Calculated properties

A15 Ta$_3$Sb
functional: r2SCAN
elastic constant (C11): 386 GPa
elastic constant (C12): 106 GPa
elastic constant (C44): 68.7 GPa

ErSi in #62
functional: r2SCAN
elastic constant (C11): 176 GPa
elastic constant (C12): 69.3 GPa
elastic constant (C13): 51.5 GPa
elastic constant (C22): 196 GPa
elastic constant (C23): 37.6 GPa
elastic constant (C33): 208 GPa

Ba3CrHf2O9 in C2/m
functional: r²SCAN+U
elastic constant (C11): 310 GPa
elastic constant (C12): 97.7 GPa
elastic constant (C13): 95.0 GPa
elastic constant (C22): 324 GPa
elastic constant (C23): 101 GPa
elastic constant (C33): 314 GPa

ZrPd3In2 in P4/mmm
functional: r2SCAN
elastic constant (C11): 167 GPa
elastic constant (C12): 124 GPa
elastic constant (C13): 98.5 GPa
elastic constant (C33): 188 GPa
elastic constant (C44): 40.0 GPa
elastic constant (C66): 70.7 GPa

NbMoPt$_4$ in #47
functional: r2SCAN
elastic constant (C44): 179 GPa
elastic constant (C55): 86.7 GPa
elastic constant (C66): 163 GPa

Ba$_6$UO$_8$ in #225
functional: r²SCAN+U
elastic constant (C11): 113 GPa
elastic constant (C12): 47.9 GPa
elastic constant (C44): 36.4 GPa

WPt8 in I4/mmm
functional: r2SCAN
elastic constant (C11): 389 GPa
elastic constant (C12): 205 GPa
elastic constant (C13): 242 GPa
elastic constant (C33): 373 GPa
elastic constant (C44): 111 GPa
elastic constant (C66): 69.3 GPa

CuAuZn$_4$ in #12
functional: r2SCAN
elastic constant (C46): -17.6 GPa

Ti$_3$Mo$_2$Ni in #123
functional: r2SCAN
elastic constant (C11): 232 GPa
elastic constant (C12): 165 GPa
elastic constant (C13): 125 GPa
elastic constant (C33): 275 GPa
elastic constant (C44): 18.7 GPa
elastic constant (C66): 25.1 GPa

NaFeF4 in P21/c
functional: r²SCAN+U
remark: elastically unstable
elastic constant (C44): 28.1 GPa
elastic constant (C55): 20.4 GPa
elastic constant (C66): -2.4 GPa
elastic constant (C15): 10.3 GPa
elastic constant (C25): 11.6 GPa
elastic constant (C35): -4.5 GPa

Ti6NiTe2 in P-62m
functional: r2SCAN
elastic constant (C11): 227 GPa
elastic constant (C12): 98.6 GPa
elastic constant (C13): 77.5 GPa
elastic constant (C33): 202 GPa
elastic constant (C44): 73.5 GPa

ScHfAu$_4$ in #12
functional: r2SCAN
elastic constant (C44): 99.1 GPa
elastic constant (C55): 69.0 GPa
elastic constant (C66): 74.4 GPa
elastic constant (C15): 16.1 GPa
elastic constant (C25): -11.9 GPa
elastic constant (C35): 18.4 GPa

Cs$_3$ReO$_5$ in #63
functional: r2SCAN
elastic constant (C11): 59.3 GPa
elastic constant (C12): 17.1 GPa
elastic constant (C13): 26.4 GPa
elastic constant (C22): 41.0 GPa
elastic constant (C23): 25.1 GPa
elastic constant (C33): 57.8 GPa

Mg$_2$PdPt in #65
functional: r2SCAN
elastic constant (C11): 191 GPa
elastic constant (C12): 109 GPa
elastic constant (C13): 65.2 GPa
elastic constant (C22): 146 GPa
elastic constant (C23): 98.1 GPa
elastic constant (C33): 213 GPa

PdTeSe$_4$ in #12
functional: r²SCAN+rVV10
elastic constant (C46): 17.8 GPa

NiIr$_5$ in #38
functional: r2SCAN
elastic constant (C44): 182 GPa
elastic constant (C55): 80.4 GPa
elastic constant (C66): 103 GPa